When W₂CoAg in Pmm2 (at 6 GPa) is calculated with PBEsol+DMFT, the largest long-lived d-shell local moment in the paramagnetic state is 0.245 Bohr magnetons, the largest instantaneous d-shell moment m_inst is 1.503 Bohr magnetons and the quasiparticle mass enhancement is 1.202.